compound	theory	remark	calculated electronic gap not counting tail states [eV]
amorphous As₀.₂₆S₀.₇₄	HSE	a learned potential made the glass	2.882
amorphous Ge32Sb11Te30.2Se26.8	HSE	a learned potential made the glass	1.491
amorphous Ge₀.₁₅Si₀.₂S₀.₆₅	HSE	a learned potential made the glass	3.20